First-principles data

| Formula | Symmetry | Method | Volume of the conventional unit cell [Å³] | Number of formula units Z |
|---|---|---|---|---|
| Rb<sub>2</sub>H<sub>2</sub>S | C2/c, monoclinic | DFT (LDA) | 422.5 | 4 |